Computed values

* C1 Co2 Mg1 Rh1 (space group P4/mmm): GGA-PBEsol DOS within ~0.2 eV of E_F 0.669 states/eV per atom, spin polarization near E_F -56.27 %, Hill-averaged shear modulus G_H 117.2 GPa, VRH-averaged elastic modulus E 298.2 GPa, stiffness matrix element C11 407.2 GPa, stiffness matrix element C12 124.4 GPa
* Ga1 Ni1 O3 (space group P63/mmc): r2SCAN+SOC DOS within ~0.2 eV of E_F 0.236 states/eV per atom, maximum local spin moment 1.000 Bohr magnetons, largest orbital moment magnitude on any atom 0.047 Bohr magnetons